Calculated properties

Cr (110)/TiO<sub>2</sub> (101) (anatase type) interface | r2SCAN+rVV10 | interface distance d<sub>int</sub> 1.51 Å
Al (001)/delafossite-structured PtCoO<sub>2</sub> (01−12) interface | r2SCAN+rVV10 | interface distance d<sub>int</sub> 1.50 Å
In (101)/rock salt-structured KBr (001) interface | r2SCAN+rVV10 | interface distance d<sub>int</sub> 3.59 Å
Cr (110)/olivine-structured Mg<sub>2</sub>SiO<sub>4</sub> (100) interface | r2SCAN+rVV10 | interface distance d<sub>int</sub> 2.11 Å
Rh (001)/SiO<sub>2</sub> (001) (α-cristobalite type) interface | r2SCAN+rVV10 | interface distance d<sub>int</sub> 1.52 Å
Zn (0001)/B-type pentoxide-structured Nb<sub>2</sub>O<sub>5</sub> (100) interface | r2SCAN+rVV10 | interface distance d<sub>int</sub> 2.33 Å
Nb(110) on WO3(001) (monoclinic tungsten trioxide structure) | r2SCAN+rVV10 | interface distance d<sub>int</sub> 0.97 Å